{"formula": "Ti2InN", "sg": "R-3m", "xc": "optB88-vdW", "volume [Å³ per atom]": 15}
{"formula": "Mg8RhGe2", "sg": "C2/m", "xc": "r2SCAN", "remark": "metallic, and in good metals electrons carry most of the heat", "bulk over shear modulus": 1.93, "longitudinal sound speed [km/s]": 5.28, "transverse sound speed [km/s]": 2.92, "mean sound speed [km/s]": 3.25, "Debye temperature [K]": 361, "minimum lattice thermal conductivity [W/(m K)]": 0.86}
{"formula": "La5B2N6", "sg": "C2/m", "xc": "r2SCAN", "resistivity rise at 300 K [% per K]": 0.43, "resistivity at 77 K [μΩ cm]": 5.8, "resistivity of 8nm wire along best of three axes at 300 K [μΩ cm]": 65, "current weighted mean free path at 300 K [nm]": 12, "Drude lifetime at 300 K [fs]": 24, "electronic thermal conductivity by Wiedemann Franz at 300 K [W/(m K)]": 13}
{"formula": "Y3AuAl3Si2", "sg": "P-62m", "xc": "mBEEF", "density of states within about 0.2 eV of the Fermi level [states/eV per atom]": 0.475}
{"formula": "TbZn (100)/SiO2 (001) [P41212] Schottky contact", "xc": "r²SCAN+rVV10 with HSE06 band edges", "remark": "this method failed a lab check: a barrier's change between two metals on one substrate; 4f levels left out", "electron barrier [eV]": 2.47, "hole barrier [eV]": 5.08}
{"formula": "CuAlHfS4", "sg": "Imma", "case": "absolute temperature 300 K", "xc": "r2SCAN", "lattice thermal conductivity (a) [W/(m K)]": 3.9, "lattice thermal conductivity (b) [W/(m K)]": 4.4, "lattice thermal conductivity (c) [W/(m K)]": 3.2}
{"formula": "RbH4Cl", "sg": "Pmmn", "xc": "r2SCAN", "electron effective mass [electron masses]": 0.84}
{"formula": "Li2MnBr4", "sg": "Cmmm", "xc": "r2SCAN", "formation energy [eV per atom]": -1.6}